DFT results

| Crystal | Theory | Conventional cell volume (5 atoms) [Å³] |
|---|---|---|
| cubic perovskite RbPbBr3 | MACE-MPA-0 (machine-learned potential) | 215.3 |